## ZnFe2V3O11 [P-1]
r2SCAN+U results
magnetic moment per atom: 0.0 μB/atom

## Y2BiS [R-3m]
r2SCAN+rVV10 results
bulk resistivity times mean free path along the axis where the product is largest: 28.8 ×10⁻¹⁶ Ω m²

## Ca2NiRuO6 [C2/m], (001) slab, half a layer of Ni termination above O, from the bulk band edges
HSE06 results
E_vac − E_CBM: 4.2 eV

## CdSnS2 [Amm2]
rev-vdW-DF2 results
mean atomic volume: 24 Å³/atom